First-principles data

Crystal  Space group  Theory  Result
δ-tungsten mononitride  P6̄m2  PET-MAD-S 1.6 (machine-learned potential)  volume of the conventional unit cell 20.26 Å³; number of formula units Z 1
MgCu2-type YFe₂  -  PBE  volume of the conventional unit cell (Z = 8) 384.8 Å³; volume per atom 16.03 Å³
Sc₂ZnGa  P4/mmm  r2SCAN  volume of the conventional unit cell (4 atoms) 74.00 Å³
MoRh₉  P6̄m2  GFN1-xTB (tight binding)  volume of the conventional unit cell (10 atoms) 148.8 Å³
InAl₂N₃  I4̄m2  PET-OMat-S (machine-learned potential)  volume of the conventional unit cell (12 atoms) 147.1 Å³
HfAg₅  P4/mmm  PET-OMAD-S (machine-learned potential)  volume of the conventional unit cell (6 atoms) 104.1 Å³
Zr₂Ti₃Si₄  P2₁/c  r2SCAN  volume of the conventional unit cell (18 atoms) 292.3 Å³
Ba4SbTe2I  I4/mmm  MS-PBEl  volume of the conventional unit cell 733.3 Å³; number of atoms in the cell 16; volume per atom 45.83 Å³
Sc5SbBi4  Immm  PBEsol  volume of the conventional unit cell 517.3 Å³; number of formula units Z 2
AgCoTe₂  R3̄m  r2SCAN+rVV10  volume of the conventional unit cell (hexagonal axes) 292.9 Å³; number of formula units Z 3; volume per atom 24.41 Å³
trilithium hexafluorogallate (Li₃GaF₆)  R3  r2SCAN+rVV10  volume of the conventional unit cell (hexagonal axes, Z = 3) 283.8 Å³
ordered Cs₀.₂K₀.₄Na₀.₄  I4/mmm  r2SCAN  volume of the conventional unit cell 711.0 Å³; number of atoms in the cell 10
CoGeVO4  Pnma  PBE+U  volume of the conventional unit cell (Z = 4) 331.5 Å³
NaHTe  C2  PET-OMAD-S (machine-learned potential)  volume of the conventional unit cell 356.7 Å³; number of formula units Z 4
HfGeS₄  Pnma  HSEsol  volume of the conventional unit cell (24 atoms) 661.0 Å³
γ-cuprous iodide  F4̄3m  OFR2  volume of the conventional unit cell 210.3 Å³; number of atoms in the cell 8
Sr₂AcYO₄I₂  Amm2  HSE06  volume of the conventional unit cell (Z = 2) 492.2 Å³
TiMoN₂  P6₃/mmc  r2SCAN  volume of the conventional unit cell (8 atoms) 77.84 Å³
PbSc2S4  R-3m  LDA  volume of the conventional unit cell (hexagonal axes) 449.5 Å³; number of atoms in the cell 21
CeMg₂Si₂  P4/mmm  r2SCAN  volume of the conventional unit cell 104.7 Å³; number of atoms in the cell 5
CaFeSb₂  P4/nmm  MS-B86bl  volume of the conventional unit cell (8 atoms) 195.8 Å³; volume per atom 24.48 Å³
BaFe4Sb12  Im-3  r2SCAN  volume of the conventional unit cell 792.5 Å³; number of atoms in the cell 34
Hf₂Te  P6₃/mmc  optB86b-vdW  volume of the conventional unit cell 139.0 Å³; number of atoms in the cell 6
NiCrSe₂  P3̄m1  r2SCAN  volume of the conventional unit cell 68.00 Å³; number of formula units Z 1